Computed values

| compound | symmetry | case | theory | remark | result | expt. |
|---|---|---|---|---|---|---|
| ordered Hg0.5Zn0.5S | P3m1 | - | GGA-PBE | - | hole mass (harmonic mean over directions) 0.263 m_e | - |
| rutile SnO2 | P42/mnm | at 6 GPa | GLLB-SC | - | hole mass (harmonic mean over directions) 1.833 m_e | - |
| tricesium bismuthide (Cs3Bi) | Fm-3m | - | GGA-PBE | - | hole mass (harmonic mean over directions) 0.649 m_e | - |
| HfNiSi | F-43m | - | PBE+SOC | doubtful | hole mass (harmonic mean over directions) 0.665 m_e | - |
| ordered Sc0.5Ga0.5N | R-3m | - | r²SCAN | doubtful | hole mass (harmonic mean over directions) 0.629 m_e | - |
| anatase TiO2 | I41/amd | +2% biaxial strain in the (001) plane | GGA-PBE | - | hole mass (harmonic mean over directions) 1.457 m_e; energy relative to the unstrained cell 7.455 meV/atom; mean in-plane stress, positive in tension 5.363 GPa | unstrained TiO2 (anatase, I41/amd): hole mass = 0.8 m_e |
| zinc-blende ZnS | F-43m | +3% uniaxial strain along [001] | TASK | - | hole mass (harmonic mean over directions) 0.451 m_e | unstrained ZnS (zincblende, F-43m): hole mass = 0.59 m_e (300 K) |
| Ba4S3O | Pm-3m | - | GGA-PBEsol | - | hole mass (harmonic mean over directions) 1.201 m_e; shear modulus (Hill average) 27.93 GPa; Young's modulus (Hill average) 70.64 GPa; highest zone-centre vibration of the computed cell 193.1 cm⁻¹; Poisson's ratio (Hill average) 0.265; longitudinal speed of sound in a polycrystal 4.329 km/s | - |
| ordered Ge0.5Sn0.25Si0.25O2 | Immm | - | GGA-PBEsol | - | hole mass (harmonic mean over directions) 1.320 m_e; energy of mixing from GeSiO4 and GeSnO4 in the Cmmm structure 33.20 meV/atom; highest zone-centre vibration of the computed cell 820.0 cm⁻¹ | - |
| 2H delafossite copper(I) gallium oxide | - | +3% biaxial strain in the (0001) plane | RPBE | doubtful | hole mass (harmonic mean over directions) 3.342 m_e | - |
| sodium antimony hexafluoride (NaSbF6) | Fm-3m | - | r²SCAN | doubtful | hole mass (harmonic mean over directions) 4.836 m_e | - |
| TiPt2S2Se4 | Cm | two-dimensional structure, 2 layers | r2SCAN+D3(BJ) | - | hole mass (harmonic mean over directions) 0.362 m_e | - |